Computed values

According to r2SCAN meta-GGA, BaSb$_{2}$B$_{2}$O$_{7}$ in R32 has an average vibrational frequency of the barium atoms of 83 cm^-1, an average vibrational frequency of the antimony atoms of 174 cm^-1, an average vibrational frequency of the boron atoms of 786 cm^-1 and an average vibrational frequency of the oxygen atoms of 487 cm^-1.
According to r2SCAN meta-GGA, intermetallic CsSn in P$\bar{4}$3n has an average vibrational frequency of the cesium atoms of 46 cm^-1 and an average vibrational frequency of the tin atoms of 90 cm^-1.
At the r²SCAN+rVV10 level, Sr$_{2}$ZnSbN in P2$_{1}$/m shows an average vibrational frequency of the strontium atoms of 119 cm^-1, an average vibrational frequency of the zinc atoms of 165 cm^-1, an average vibrational frequency of the antimony atoms of 109 cm^-1 and an average vibrational frequency of the nitrogen atoms of 367 cm^-1.
According to r2SCAN meta-GGA, C-type scandium(III) oxide has an average vibrational frequency of the scandium atoms of 291 cm^-1 and an average vibrational frequency of the oxygen atoms of 437 cm^-1.
According to r²SCAN+rVV10, TaO$_{2}$I in Cmcm has an average vibrational frequency of the tantalum atoms of 174 cm^-1, an average vibrational frequency of the oxygen atoms of 453 cm^-1 and an average vibrational frequency of the iodine atoms of 97 cm^-1.
At the r²SCAN+U level, SrFe3O(PO4)3 in P21/m shows an average vibrational frequency of the strontium atoms of 134 cm^-1, an average vibrational frequency of the iron atoms of 251 cm^-1, an average vibrational frequency of the phosphorus atoms of 641 cm^-1 and an average vibrational frequency of the oxygen atoms of 501 cm^-1.